Simulation summary

bcc Ca / DFT (r2SCAN) / cell volume (2 atoms): 86.91 Å³
tetragonal HgCd4Te5 (No. 82) / DFT (r2SCAN) / cell volume: 704.6 Å³ / number of formula units Z: 2 / volume per atom: 35.23 Å³